Computed values

The 121Sb Mössbauer spectrum of Sb2O2(CO3) [Cm] was studied in r2SCAN+rVV10, where its Sb isomer shift relative to InSb equals -4.79 mm/s, its quadrupolar coupling constant at the Sb nucleus equals 17.18 mm/s, its antimony electric field gradient (V_zz) equals -39.2 ×10²¹ V/m² and its Sb-site field-gradient asymmetry parameter equals 0.54.
Within r2SCAN+rVV10, PbEuTe2 [P4/mmm] is found to have a convex hull distance ΔE_hull of 5 meV per atom, a cohesive energy of 3.85 eV per atom, a crystallographic density D_x of 7.36 g/cm^3 and a ΔE_f with SOC of -1.182 eV per atom.
Within r2SCAN, the potassium barium zinc phosphide K4BaZn6P6 [No. 149] is found to have a formation energy of -0.61 eV per atom.
Within r2SCAN + spin-orbit coupling, the Ta-Fe-Ir-Pt compound TaFeIrPt [No. 47] is found to have a MAE per unit volume of 2.62 MJ/m³, an E_MCA of 0.95 meV per magnetic atom, an anisotropy field of 17 T, a hardness parameter κ of 4.59, an upper bound on (BH)_max of 31 kJ/m³ and a net spin magnetization of 0.39 T.
Within r2SCAN, CoSbS [P213] (remark: without LO-TO splitting) is found to have a highest optical phonon frequency at Γ of 354 cm^-1.
Electrons in Cu3AsO4 [P-43m] was studied in r2SCAN + spin-orbit coupling (remark: The undoped crystal's own electrons and holes change the coefficient by 10 μV/K or more up to 10²¹ per cm³ at 300 K, up to 10²¹ at 600 K and up to 10²¹ at 900 K, and the second set's often at heavier doping and lower temperature too. Those values, of which some even have their sign reversed, hang on the overlap, and on giving electrons and holes the same relaxation time. r2SCAN can close a real gap. HSE06 gives these bands a gap of 0.36 eV), where its peak thermoelectric power factor per relaxation time at 300 K equals 0.45 ×10¹⁰ W/(m K² s), its peak thermoelectric power factor per relaxation time at 600 K equals 2.5 ×10¹⁰ W/(m K² s) and its peak thermoelectric power factor per relaxation time at 900 K equals 6.4 ×10¹⁰ W/(m K² s).
IrSbSe4 [No. 12] (calculated at 600 K) was studied in r2SCAN+rVV10, where its lattice thermal conductivity κ_L in the a direction equals 3.1 W m-1 K-1, its κ_lat (b axis) equals 12 W m-1 K-1 and its LTC along the c-axis equals 11 W m-1 K-1.
Within r2SCAN, lanthanum oxysulfide [No. 194] is found to have a band-gap shift per unit pressure of 23.2 meV/GPa, a calculated bandgap volume deformation potential α_V of -2.42 eV, a calculated derivative of the smallest direct gap with respect to ln V of -2.92 eV and a bulk modulus B of 104 GPa.
the cobalt rhodium germanide CoRhGe2 [No. 26] was studied in r2SCAN, where its cobalt electric field gradient (V_zz) equals -5.21 ×10²¹ V/m², its Co-site field-gradient asymmetry parameter equals 0.53, its magnitude of C_Q(Co) equals 52.9 MHz, its highest-frequency Co NQR line equals 11.0 MHz, its rhodium electric field gradient (V_zz) equals 5.55 ×10²¹ V/m² and its Rh-site field-gradient asymmetry parameter equals 0.27.
La_{Hf}-Y_{Hf} in ordered Hf0.5Zr0.5O2 [No. 7] (ordered mixed crystal) was studied in r2SCAN (remark: the host may rearrange around La_Hf–Y_Hf(+1)), where its trap level E_t − E_v (0/+) equals 0.01 eV.
Within r2SCAN, the Cu-Zn compound Cu11Zn [No. 10] is found to have an occupation n_3d per Cu atom of 9.8, a centroid of the occupied Cu 3d PDOS (E_F = 0) of -3.08 eV, an occupation n_3d per Zn atom of 10 and a centroid of the occupied Zn 3d PDOS (E_F = 0) of -7.75 eV.
Cs3Ce2SnS6 [C2/m] was studied in r2SCAN+rVV10, where its magnetic moment equals 0.00 μB per atom.
Electrons as charge carriers in lead tantalum vanadium oxide PbTa2V2O11 [No. 166] was studied in HSE06 + spin-orbit coupling, where its thermopower at 600 K for a doping level of 1e+18 cm⁻³ equals -648 uV/K, its thermopower at 600 K for a doping level of 1e+19 cm⁻³ equals -452 uV/K, its thermopower at 600 K for a doping level of 1e+20 cm⁻³ equals -266 uV/K and its thermopower at 600 K for a doping level of 1e+21 cm⁻³ equals -135 uV/K.
Within r2SCAN+rVV10 with HSE06 band edges, the tetragonal Sm2O2Te(101)/orthorhombic GeSe(100) interface (remark: 4f levels left out) is found to have a VBO (film − the substrate) of 0.52 eV and a CBO (film − the substrate) of 1.22 eV.
Within r2SCAN + spin-orbit coupling, Ca3Sn2Si4O14 [C2/c] is found to have a valence-band spin splitting Δ_v of 0.00 meV, a spin-splitting parameter α of the valence band of 0.00 eV Å, an energy separation of the spin-split conduction bands of 0.00 meV and a SOC-induced spin-splitting parameter α (conduction band) of 0.00 eV Å.
Mg(0001) on TiB(101) (FeB structure) was studied in r2SCAN+rVV10, where its ideal work of separation equals 2.50 J/m^2, its metal–substrate work of adhesion W_a (not exceeding 2σ_metal) equals 1.33 J/m^2, its Young contact angle θ_Y equals 0 ° and its interfacial distance equals 1.48 angstrom.
the Cd0.4375Zn0.5625Se/Hg0.0625Zn0.8125Cd0.125Se heterojunction, coherently strained to (001)-oriented Zn0.75Cd0.25Se was studied in HSE06 + spin-orbit coupling, where its CBO (second layer − the first layer) equals 0.115 eV, its VBO (first layer − the second layer) equals -0.0102 eV, its calculated band gap E_g of the first layer equals 1.79 eV and its calculated band gap E_g of the second layer equals 1.89 eV.
Within rVV10, a neutral H interstitial in In2SeS [Imm2] (32-atom cell) is found to have a calculated widest DOS gap near the Fermi level E_F of 0.266 eV and a calculated E_LUMO − E_HOMO of 0.000 eV.
the cesium thallium oxide CsTlO2 [No. 166] was studied in r2SCAN, where its oxygen electric field gradient (V_zz) equals -4.29 ×10²¹ V/m², its O-site field-gradient asymmetry parameter equals 0.00, its magnitude of C_Q(O) equals 2.65 MHz and its highest-frequency O NQR line equals 0.796 MHz.
Within r2SCAN+rVV10, the cesium selenide Cs2Se3 [No. 36] is found to have a nearest-neighbour spacing d(Se–Se) of 2.38 angstrom and a Cs–Se nearest-neighbor distance of 3.55 angstrom.
Within r2SCAN, the La-Mg-Pd-Zn compound LaMgPdZn2 [No. 44] is found to have a shear modulus of 20.0 GPa, a tensile modulus of 54.8 GPa, a lateral contraction ratio ν of 0.37, a crystallographic density D_x of 6.46 g/cm^3, a bulk modulus B of 69.3 GPa and a universal anisotropy index (5G_V/G_R + K_V/K_R − 6) of 1.4.
Within r2SCAN+D3(BJ)-ATM, PoTe3Cl4 [No. 8] is found to have a cell volume per atom of 30.2 Å³ per atom.
Nb_{Zr} in monoclinic zirconium dioxide [No. 14] was studied in r2SCAN with HSE06 band edges, where its emission bandwidth at 300 K for hole capture by a center of charge 0 equals 0.62 eV.
Cl_{i} in Zr16.67Si16.67O66.67 glass (at.%) (site-averaged) was studied in HSE06 (remark: this method missed its lab check; a learned potential made the glass; only 3 of 6 sites gave a value; often inside a band), where its vertical trap level above the valence band edge for q = 0 → +1 equals -0.44 eV and its vertical (Franck–Condon) 0 → +1 transition level below the CBM equals 6.08 eV.